Calculated properties

## rhombohedral Rb₄BeP₂ [R3̄m, no. 166]
r2SCAN+rVV10 results
rise of pressure for each kelvin at fixed volume and 300 K by r2SCAN: 1.26 MPa/K
adiabatic warming under pressure at 300 K by r2SCAN with dispersion forces: 20.2 K/GPa